First-principles data

strained cells' levels (r2SCAN, without spin-orbit coupling) predicts that SnGaCuTe4 (I-4) (temperature: 600, bands: hse06, carriers: electrons, doping: 19) has a deformation potential constant E1 for electrons of 1.0 eV. strained cells' levels (r2SCAN, without spin-orbit coupling) predicts that TaZr2Sr2NaN6 (C2/m) (temperature: 300, bands: hse06, carriers: electrons, doping: 19) has a deformation potential constant E1 for electrons of 3.8 eV. strained cells' levels (r2SCAN, without spin-orbit coupling) predicts that greenockite (cadmium sulfide) (temperature: 600, bands: hse06, carriers: electrons, doping: 19) has a deformation potential constant E1 for electrons of 4.2 eV. strained cells' levels (r2SCAN, without spin-orbit coupling) predicts that LiHgI3 (Cmc21) has a deformation potential constant E1 for electrons of 1.5 eV.